Task: estimate the the study of doping limits (r2SCAN, against HSE06's band edges) result for Cu2ZnIn2S5 [Cm].
Answer: n-type dopability limit below the conduction-band minimum (CBM) 0.195 eV and EF − EV at the p-type doping limit 0.11 eV